Computed values

Q: What does r2SCAN meta-GGA give for CrHf₆In₂ (P6̄2m)?
A: The convex hull distance ΔE_hull is 49 meV per atom, the cohesive energy per atom is 5.28 eV per atom, the density of states at the Fermi level is 0.80 per eV per atom, the bare Sommerfeld coefficient is 17.01 mJ/(mol K²), the crystal density is 11.68 g/cc and the formation energy per atom including spin-orbit coupling is -0.119 eV per atom.

Q: What does r2SCAN meta-GGA give for MnNbRuZn (F4̄3m)?
A: The convex hull distance ΔE_hull is 51 meV per atom, the cohesive energy per atom is 4.55 eV per atom, the density of states at the Fermi level is 0.59 per eV per atom, the bare Sommerfeld coefficient is 5.52 mJ/(mol K²) and the crystal density is 8.94 g/cc.

Q: What does r2SCAN meta-GGA give for In₅Y₃ (Cmcm)?
A: The convex hull distance ΔE_hull is 0.0 meV per atom, the cohesive energy per atom is 3.66 eV per atom, the density of states at the Fermi level is 0.48 per eV per atom, the bare Sommerfeld coefficient is 9.12 mJ/(mol K²) and the crystal density is 6.77 g/cc.

Task: estimate the r2SCAN meta-GGA result for DyHg₃ (P6₃/mmc) (remark: 4f levels left out).
Answer: convex hull distance ΔE_hull 0.0 meV per atom, density of states at the Fermi level 0.45 per eV per atom, bare Sommerfeld coefficient 4.24 mJ/(mol K²), crystal density 13.7 g/cc and formation energy per atom including spin-orbit coupling -0.452 eV per atom